[r²SCAN+SOC] hexagonal dirubidium disulfide (space group P-62m), hole carriers: maximum S²σ/τ at 300 K = 16 ×10¹⁰ W/(m K² s), maximum S²σ/τ at 600 K = 22 ×10¹⁰ W/(m K² s), maximum S²σ/τ at 900 K = 21 ×10¹⁰ W/(m K² s)
[r²SCAN] trigonal intermetallic Pd2ZnIn2 (space group P-3m1): average Pd Bader charge = -0.70 e, average Zn Bader charge = 0.41 e, average In Bader charge = 0.50 e
[r²SCAN] orthorhombic scandium cobalt germanide Sc3Co2Ge3 (space group Cmcm): density of states at the Fermi level = 0.35 per eV per atom
[r²SCAN] monoclinic KGeVS3 (space group P2_1/m): spontaneous magnetization = 0.17 T
[r²SCAN] VAg4Au4 (space group I4/mmm): V/N = 17.2 Å³ per atom
[r²SCAN] CaRuO3 (space group Cmcm), at 300 K: median speed of heat-carrying phonons along the lowest-κ direction = 2.7 km s⁻¹, median lifetime of heat-carrying phonons along the direction of lowest thermal conductivity = 14 ps
[GGA-PBEsol] trigonal iron aluminum silicide Fe3Al2Si (space group P-3m1): E_form = -0.49 eV/atom
[r²SCAN+SOC] tetragonal silver aluminum diselenide (space group P-4m2), n-type carriers: maximum S²σ/τ at 300 K = 1.6 ×10¹⁰ W/(m K² s), maximum S²σ/τ at 600 K = 4.5 ×10¹⁰ W/(m K² s), maximum S²σ/τ at 900 K = 8.0 ×10¹⁰ W/(m K² s)
[r²SCAN] rhombohedral strontium gadolinium rhodium oxide Sr3GdRhO6 (space group R-3c): phonon contribution to the Helmholtz free energy (T = 50 K) = 52 meV atom⁻¹, phonon contribution to the Helmholtz free energy (T = 100 K) = 50 meV atom⁻¹, phonon contribution to the Helmholtz free energy (T = 200 K) = 39 meV atom⁻¹, phonon contribution to the Helmholtz free energy (T = 298 K) = 19 meV atom⁻¹, phonon contribution to the Helmholtz free energy (T = 600 K) = -82 meV atom⁻¹, phonon contribution to the Helmholtz free energy (T = 1000 K) = -273 meV atom⁻¹
[r²SCAN] monoclinic PuOF2 (space group C2/c): absolute value of the spin moment μS at the Pu site (SOC included) = 3.41 μ_B, total spin magnetization with SOC = 3.85 μB per formula unit
[r²SCAN] double perovskite CoFeLa2O6 (space group R-3): volumetric mass density = 7.070 g/cm^3, average nearest-neighbor distance ⟨dNN⟩ = 2.032 Å, lattice parameter along the a axis = 5.488 Å, lattice parameter c = 13.20 Å, average of the 6 shortest interatomic distances from the Co site = 1.922 Å
[r²SCAN+rVV10] monoclinic MnPSe4 (space group C2/m): Mn-projected mean phonon frequency = 234 cm-1, P-projected mean phonon frequency = 255 cm-1, Se-projected mean phonon frequency = 146 cm-1